When Li3FeF6 in C2 is calculated with r²SCAN+U, the cell volume V is 204.4 Å³ and the number of formula units Z is 2. When CsCoCl4 in I41/a is calculated with r²SCAN+U+rVV10, the cell volume V is 780.7 Å³ and the number of atoms in the cell is 24. We ran revTPSS on CdO in Fm-3m and found that its cell volume V is 104.5 Å³ and its number of atoms in the cell is 8. We ran SevenNet-l3i5+D3(BJ) (machine-learned potential) on Ga2Al2NP3 in P3m1 and found that its cell volume V is 140.3 Å³ and its number of atoms in the cell is 8. We ran PET-OMat-S (machine-learned potential) on Sn2SSe in R-3m, No. 166 and found that its cell volume V (hexagonal axes, 12 atoms) is 316.4 Å³. When Na2Te in P4/nmm, No. 129 is calculated with r²SCAN, the cell volume V (6 atoms) is 178.4 Å³ and the volume per atom is 29.73 Å³. We ran PET-OMat-S (machine-learned potential) on LiRuSc2 in Fm-3m, No. 225 and found that its cell volume V is 279.2 Å³, its number of formula units Z is 4 and its volume per atom is 17.45 Å³. When AlScCl6 in C2, No. 5 is calculated with HSE06+D3, the cell volume V is 401.6 Å³, the number of atoms in the cell is 16 and the volume per atom is 25.10 Å³.